Simulation summary

- TiNiSi2 in P4/mmm: r2SCAN meta-GGA volume of the unit cell (4 atoms) 50.22 Å³
- indium gallium sulfide InGaS3 in Cmc21: r2SCAN+rVV10 conventional cell volume 445.8 Å³, number of formula units Z 4, volume per atom 22.29 Å³
- tantalum(III) nitride in R-3m: r2SCAN meta-GGA unit-cell volume (hexagonal axes, 30 atoms) 322.2 Å³, volume per atom 10.74 Å³
- scandium iron chromium oxide ScFeCr2O6 in R3: DFT (PBEsol) (remark: not the ground state) cell volume V (hexagonal axes, Z = 3) 302.4 Å³
- Cs2NaNF6 in Fm-3m: WC cell volume (Z = 4) 621.9 Å³
- NaAsSe3 in C2/m: PET-OMat-S (machine-learned potential) (remark: doubtful: it relaxed to a cell whose proportions differ from the given one's by over 8%) cell volume (Z = 4) 585.0 Å³
- hafnium(IV) telluride in P-3m1: PBE+D3(BJ) cell volume V 85.96 Å³, number of formula units Z 1
- rubidium lithium selenide RbLiSe in P4/nmm: PET-OMAD-S (machine-learned potential) unit-cell volume 154.7 Å³, number of formula units Z 2
- YTiRuAg intermetallic in P4mm: r2SCAN+SOC unit cell volume 74.59 Å³, number of formula units Z 1, volume per atom 18.65 Å³
- CsZnSb in P63/mmc: DFT-LDA cell volume V 201.1 Å³, number of atoms in the cell 6
- Ti5PbC4 in P63/mmc: r2SCAN meta-GGA unit cell volume (Z = 2) 244.8 Å³, volume per atom 12.24 Å³
- dialuminum triselenide in Imm2: DFT (PBEsol) volume of the conventional unit cell (Z = 2) 245.7 Å³
- MnFe5Ga4 intermetallic in P4/mmm: PET-OMat-S (machine-learned potential) volume of the conventional unit cell (Z = 1) 118.5 Å³
- scandium ruthenium silicide Sc2RuSi2 in P4/mbm: r2SCAN meta-GGA unit-cell volume (10 atoms) 164.9 Å³
- Ta2MnRu intermetallic in Fm-3m: DFT (PBEsol) unit-cell volume (16 atoms) 235.3 Å³
- hafnium titanium sulfide HfTi2S6 in P-31m: vdW-DF-cx unit-cell volume 177.0 Å³, number of atoms in the cell 9, volume per atom 19.67 Å³
- C15 ScAl2 in Fd-3m: DFT-LDA unit cell volume (24 atoms) 408.5 Å³, volume per atom 17.02 Å³
- lanthanum palladium phosphide LaPd2P in Cmcm: r2SCAN meta-GGA conventional cell volume 314.6 Å³, number of formula units Z 4
- rammelsbergite (nickel diarsenide) in Pnnm: r2SCAN meta-GGA unit cell volume (6 atoms) 97.56 Å³
- BaScAu intermetallic in P4/nmm: DFT (PBEsol) volume of the unit cell (Z = 2) 173.0 Å³
- ordered Hf0.75Ti0.25O2 in Immm: HSE06 hybrid DFT volume of the conventional unit cell 288.0 Å³, number of atoms in the cell 24, volume per atom 12.00 Å³
- calcium bismuth oxide CaBi2O4 in C2/m: HSE06+D3 volume of the unit cell (Z = 2) 229.5 Å³
- titanium(IV) telluride in R-3m: r2SCAN+rVV10 cell volume (hexagonal axes, 9 atoms) 273.6 Å³
- Ta3Zr2CN4 in P3m1: DFT (PBEsol) unit cell volume (10 atoms) 112.9 Å³, volume per atom 11.29 Å³
- B2 ruthenium monoaluminide: PET-OMAD-S (machine-learned potential) unit-cell volume (Z = 1) 26.31 Å³, volume per atom 13.15 Å³
- ramsdellite TiO2 in Pnma: PET-OMAD-S (machine-learned potential) unit cell volume 135.8 Å³, number of atoms in the cell 12, volume per atom 11.31 Å³
- Ti2Pd3Au2 in C2/m: r2SCAN meta-GGA conventional cell volume (Z = 2) 221.6 Å³
- Hf8Rh2AgAu in I4/mmm: HSE06 hybrid DFT cell volume (24 atoms) 473.3 Å³
- hexagonal erbium disilicide: optB86b-vdW cell volume V (3 atoms) 55.44 Å³
- HfO(C4O4) in P4/m: r2SCAN+rVV10 unit-cell volume (Z = 1) 143.2 Å³, volume per atom 14.32 Å³
- InI in Cmcm: PET-MAD-S 1.6 (machine-learned potential) unit cell volume (8 atoms) 297.4 Å³
- TiWCo4Ni2 intermetallic in Pmm2: PET-OMat-S (machine-learned potential) volume of the conventional unit cell (8 atoms) 92.84 Å³